Calculated properties

r²SCAN+rVV10 predicts that Cs3OI (space group P63/mmc) has a magnetic moment of 0.00 μB/formula unit.
optB88-vdW gives MnPt3Ni12 (space group P4/mmm) (remark: another spin order may be lower) a magnetic moment of 11.62 μB per formula unit.
r2SCAN gives alpha-UB2C a total magnetic moment per formula unit of 0.00 μB.
r²SCANh gives SrTa2O6 (space group P-31m) a magnetic moment per formula unit of 0.00 μB.
r2SCAN predicts that VCrIr3Co3 (space group P-6m2) (remark: doubtful: two programs disagree under PBEsol; another spin order may be lower) has a magnetic moment of 2.32 μB/formula unit.
optB88-vdW predicts that MgSc3Co2 (space group P4/mmm) has a magnetic moment per formula unit of 0.86 μB.
r²SCAN+U+rVV10 gives Cs3TlV2Cl9 (space group C2/m) a net magnetic moment of 0.00 μB/formula unit.
HSE06 predicts that SrPbCrNbO6 (space group F-43m) (remark: another spin order may be lower) has a total spin moment of 3.0 μB per formula unit.
r2SCAN gives Mn2GaGe (space group I4mm) a total spin moment per formula unit of 6.78 μB.
LDA+SOC predicts that D022 VPd3 (space group I4/mmm) has a magnetic moment per formula unit of 0.02 μB.
r²SCAN+rVV10 predicts that alpha-AgVO3 (space group C2/c) has a magnetic moment of 0.00 μB per formula unit.
HSE06 gives CsNbWO6 (space group Imma) a total magnetic moment per formula unit of 0.00 μB.